With DFT-PBE, we obtain for LiNbS3 [P4mm] (remark: doubtful: it relaxed to a cell whose proportions differ from the given one's by over 8%) a volume of the conventional unit cell (Z = 1) of 138.5 Å³.
Calculations on Pd8Si2Sb [C2/m, #12] with DFT-r2SCAN yield a volume of the conventional unit cell (Z = 2) of 336.4 Å³ and a volume per atom of 15.29 Å³.